{"compound": "La3PuO4Cl4", "space_group": "Pmm2", "method": "DFT (r2SCAN)", "total magnetic moment per atom [μ_B/atom]": 0.4}
{"compound": "CoCu4Pt5", "space_group": "No. 123", "method": "DFT (r2SCAN)", "total magnetic moment per atom [μ_B/atom]": 0.3}
{"compound": "Rh2S4Ti", "space_group": "No. 12", "method": "DFT (r2SCAN)", "total magnetic moment per atom [μ_B/atom]": 0.0}
{"compound": "K4BN2Cl", "space_group": "P-1", "method": "DFT (r2SCAN)", "total magnetic moment per atom [μ_B/atom]": 0.0}
{"compound": "La3MnAlS7", "space_group": "P63", "method": "DFT (r2SCAN)", "total magnetic moment per atom [μ_B/atom]": 0.0}
{"compound": "Sc2Fe3Ir", "space_group": "R-3m", "system": "spins parallel", "method": "DFT (r2SCAN)", "total magnetic moment per atom [μ_B/atom]": 1.1}
{"compound": "Cu2F8LaNa", "space_group": "No. 97", "method": "DFT (r2SCAN)", "total magnetic moment per atom [μ_B/atom]": 0.0}
{"compound": "NaCrP", "space_group": "P4/nmm", "method": "r2SCAN+rVV10", "total magnetic moment per atom [μ_B/atom]": 0.0}
{"compound": "MnRu5Si4", "space_group": "No. 123", "method": "DFT (LDA)", "remark": "not the ground state", "total magnetic moment per atom [μ_B/atom]": 0.3}
{"compound": "CuIn3Na4S12Sc2Zr", "space_group": "No. 10", "method": "r2SCAN+rVV10", "total magnetic moment per atom [μ_B/atom]": 0.0}
{"compound": "CoZn5Zr6", "space_group": "No. 71", "method": "DFT (r2SCAN)", "total magnetic moment per atom [μ_B/atom]": 0.0}
{"compound": "MoRu2", "space_group": "No. 12", "method": "DFT (r2SCAN)", "total magnetic moment per atom [μ_B/atom]": 0.0}
{"compound": "AgF2Ni", "space_group": "No. 166", "method": "DFT (r2SCAN)", "total magnetic moment per atom [μ_B/atom]": 0.5}
{"compound": "CaFe2N3Sc", "space_group": "No. 131", "method": "DFT (r2SCAN)", "total magnetic moment per atom [μ_B/atom]": 0.0}
{"compound": "Mn7Ru", "space_group": "No. 139", "system": "cell parameters taken from V7Ru", "method": "DFT (r2SCAN)", "total magnetic moment per atom [μ_B/atom]": 3.2}
{"compound": "Sr10Cu5W4MoO30", "space_group": "I4/m", "method": "DFT (r2SCAN)", "total magnetic moment per atom [μ_B/atom]": 0.0}
{"compound": "Mn2Te3", "space_group": "C2/m", "method": "r2SCAN+rVV10", "total magnetic moment per atom [μ_B/atom]": 1.6}
{"compound": "Sc2GaTe", "space_group": "Cmcm", "method": "DFT (r2SCAN)", "total magnetic moment per atom [μ_B/atom]": 0.0}
{"compound": "Cl6CoFeRb", "space_group": "No. 5", "method": "r2SCAN+U+rVV10", "total magnetic moment per atom [μ_B/atom]": 0.9}
{"compound": "SeSn3Te2", "space_group": "No. 36", "method": "r2SCAN+rVV10", "total magnetic moment per atom [μ_B/atom]": 0.0}
{"compound": "GeMoO6Ti", "space_group": "No. 31", "method": "r2SCAN+U", "total magnetic moment per atom [μ_B/atom]": 0.0}
{"compound": "SrBi2B4O10", "space_group": "P-1", "method": "DFT (r2SCAN)", "total magnetic moment per atom [μ_B/atom]": 0.0}
{"compound": "Sc5GeTe4", "space_group": "R-3m", "method": "r2SCAN+rVV10", "total magnetic moment per atom [μ_B/atom]": 0.0}
{"compound": "ordered Hf2In0.5Ga0.5C", "space_group": "No. 187", "method": "DFT (r2SCAN)", "total magnetic moment per atom [μ_B/atom]": 0.0}